AlGa2P2As (Imm2) / PBEsol / conventional cell volume 252.2 Å³ / number of atoms in the cell 12
Ag16Cu8AuP7Se32 (P1) / r2SCAN / volume of the unit cell (Z = 1) 1469 Å³ / volume per atom 22.95 Å³
monoclinic Ta<sub>2</sub>BeP (P2<sub>1</sub>/m) / r2SCAN / unit-cell volume (Z = 2) 106.9 Å³
FeGa (P4/mmm) / r2SCAN / volume of the unit cell (Z = 1) 25.76 Å³